Task: estimate the r2SCAN and r2SCAN+rVV10 result for W3Se4S2 in P-6m2 (remark: signs depend on the cell's orientation).
Answer: electronic contribution to the electro-optic coefficient r22 0.12 pm/V

Q: What does DFT (r2SCAN) give for Al₂Cu₄Co in I4mm?
A: The near-Fermi-level density of states (DOS, window half-width ≈ 0.4 eV) is 0.410 states/eV per atom, the spin polarisation of the electronic states near the Fermi level is -28.19 % and the maximum atom-resolved spin moment is 1.966 μ_B.

Task: estimate the r2SCAN+U result for CuLi₆B₄O₁₀ in P1.
Answer: T_CW -0.23 K

Q: What does r2SCAN with the coupling to phonons give for ZrHf₃N₄ in P6₃/mmc?
A: The r2SCAN Sommerfeld coefficient is 6.08 mJ/(mol K²).

Q: What does r2SCAN+rVV10 give for I4/mmm ZrAl3(001) on P63/mmc MoSe2(0001) (remark: this method failed a lab check: work of separation)?
A: The work of interfacial separation is 0.83 J/m2.

Task: estimate the DFT (r2SCAN) result for Cs2AgF4 in Cmce.
Answer: effective density of states at the valence band edge at 300 K 5.9e+19 cm⁻³, splitting between the top valence band and the next same-spin band 0.25 eV and E_VBM − E_VBM(opposite spin) 0.50 eV

Q: What does DD-RSH-CAM with spin-orbit coupling give for SiSe₂O₈ in C2/c?
A: The calculated band gap is 7.86 eV.

Task: estimate the DFT-PBEsol result for Cs2SrF4 in I4/mmm.
Answer: electron effective mass m* 0.46 mₑ

Q: What does DFT (r2SCAN) give for CuGeON in Pmc21?
A: The wavenumber shift per unit pressure of the highest-lying mode is -3.2 cm-1/GPa, the Grüneisen parameter γ_i of the highest-wavenumber mode is -0.26, the lowest mode Grüneisen constant from 50 cm-1 upwards is -1.0 and the bulk modulus is 74 GPa.

Task: estimate the DFT (r2SCAN) result for PtCaGe(201) surface in Pnma.
Answer: electron work function 3.31 eV

Q: What does r2SCAN+rVV10 give for alpha-vanadyl sulfate?
A: The E_form is -1.96 eV/atom.
In experiments on VO(SO4) (phase not stated), the formation enthalpy is -1309 kJ/mol (298 K).

Task: estimate the PET-OMat-S (machine-learned potential) result for BiIn₂Cd₂SbSe₂ in Pm ((1,1) superlattice).
Answer: B_0 36 GPa

Q: What does r2SCAN+rVV10 give for SnAlInF₆ in Cm?
A: The linear pressure coefficient of E_g is -173 meV/GPa, the calculated dE_g/d ln V is 3.78 eV, the calculated slope of the minimum direct gap vs. ln(V/V_0) is 4.33 eV and the K is 21.9 GPa.

Task: estimate the DFT (r2SCAN) result for Cu₈O₇ in I4̄m2.
Answer: slope of ln(magnetic moment) vs. ln(volume) 0.17 and K 126 GPa

Task: estimate the TASK result for NaNbTe2 in P-6m2 (remark: doubtful).
Answer: harmonic average of the effective mass of holes over crystal directions 0.537 mₑ

Q: What does r2SCAN+rVV10 with HSE06 band edges give for I-42d CaGeN2(001) on Pm-3m SrMnO3(100)?
A: The band offset VBM(CaGeN₂) − VBM(SrMnO₃) is 1.45 eV and the band offset CBM(CaGeN₂) − CBM(SrMnO₃) is 3.51 eV.

Task: estimate the DFT (r2SCAN) result for ZrNi2As in P63/mmc.
Answer: shortest Ni–As bond length 2.42 Å and shortest Zr–Ni bond length 2.66 Å

Task: estimate the hybrid DFT (HSE06) result for a random alloy of Zn0.75Ni0.25O in P63mc.
Answer: calculated band gap 2.00 eV

Q: What does DFT (r2SCAN) give for Ca2BiIrO6 in R-3?
A: The mean Bader charge on calcium atoms is 1.60 e, the mean Bader charge on bismuth atoms is 1.96 e, the mean Bader charge on iridium atoms is 2.00 e and the mean Bader charge on oxygen atoms is -1.19 e.

Q: What does DFT (r2SCAN) give for ZnRh₃Mg₂Y₃ in Amm2?
A: The 4d-projected electron count per Y site in the occupied bands is 2.1, the occupied Y 4d band center relative to the Fermi level is -2.35 eV, the 4d-projected electron count per Rh site in the occupied bands is 8.7, the occupied Rh 4d band center relative to the Fermi level is -2.38 eV, the 3d-projected electron count per Zn site in the occupied bands is 10 and the occupied Zn 3d band center relative to the Fermi level is -7.24 eV.

Task: estimate the r2SCAN+U+rVV10 result for MnSrRbI₅ in C2/c.
Answer: hull distance 60 meV per atom, crystal density 3.88 g cm⁻³ and formation energy per atom including spin-orbit coupling -1.412 eV/atom

Task: estimate the DFT (r2SCAN) result for ZrNi in Pmma.
Answer: interband imaginary permittivity ε″ at 0.5 eV 40, interband imaginary permittivity ε″ at 0.75 eV 29, interband imaginary permittivity ε″ at 1 eV 33, interband imaginary permittivity ε″ at 1.25 eV 28, interband imaginary permittivity ε″ at 1.5 eV 23 and interband imaginary permittivity ε″ at 2 eV 20

Q: What does r2SCAN+rVV10 give for C22H32MnN12O10 in P-1?
A: The shortest O–H bond length is 0.98 Å, the shortest C–H bond length is 1.08 Å, the shortest C–O bond length is 1.23 Å, the nearest-neighbour spacing d(N–N) is 1.31 Å, the shortest C–N bond length is 1.33 Å and the nearest-neighbour spacing d(C–C) is 1.38 Å.

Q: What does DFT (r2SCAN) give for Pd₄MgSc₃ in R3̄m?
A: The density of electronic states at ε_F is 0.58 per eV per atom.

Q: What does DFT (r2SCAN) give for In₉Ir₂Ba in P6/mmm?
A: The E_form is -0.40 eV/atom.

Task: estimate the hybrid DFT (HSE06) result for Zr vacancy in CaY2ZrO6 in R3.
Answer: transition level (2−/4−) above E_v 2.35 eV and transition level (2−/4−) below E_c 3.87 eV

Task: estimate the r2SCAN+U result for MnLi₂NaO₄ in Pmn2₁.
Answer: hull distance 46 meV per atom and crystal density 2.86 g cm⁻³

Task: estimate the DFT (r2SCAN) result for NiHf₅Sb₃ in P6₃/mcm.
Answer: 5d-projected electron count per Hf site in the occupied bands 3.3, occupied Hf 5d band center relative to the Fermi level -2.33 eV, 3d-projected electron count per Ni site in the occupied bands 8.8, occupied Ni 3d band center relative to the Fermi level -2.19 eV, 5s-projected electron count per Sb site in the occupied bands 1.4 and occupied Sb 5s band center relative to the Fermi level -10.60 eV

Task: estimate the DFT (r2SCAN) result for Y5MgIn4 in P4/mmm.
Answer: Y 4d contribution to N(E_F) in states per eV per Y atom 0.81, In 5s contribution to N(E_F) in states per eV per In atom 0.026 and In 5p contribution to N(E_F) in states per eV per In atom 0.18

Q: What does hybrid DFT (HSE06) give for CaBa₂O₂F₂(101) surface in I4/mmm (top layer half a plane of CaO, then F, from the bulk band edges)?
A: The surface electron affinity χ is 0.12 eV.

Q: What does DFT (r2SCAN) give for B2 MgLa?
A: The La 5d contribution to N(E_F) in states per eV per La atom is 1.67 and the La 4f contribution to N(E_F) in states per eV per La atom is 0.12.

Q: What does r2SCAN+rVV10 give for Ag₂SbSeS₂ in Cmc2₁?
A: The crystal density is 5.25 g cm⁻³.